Computed values

Calculations on SnFe2Ba3O9 (P-3m1) with hybrid DFT (HSE06) yield a calculated gap of one spin of 2.76 eV.
With hybrid DFT (HSE06), we obtain for K3LiMn2Br9 (P-3m1) a calculated gap of one spin of 4.31 eV.